Ba2LaPaO6 [#14] / r²SCAN / cell volume V 357.2 Å³ / number of atoms in the cell 20 / volume per atom 17.86 Å³
K2TaBiO6 [Fm-3m] / rev-vdW-DF2 / cell volume V 551.3 Å³ / number of formula units Z 4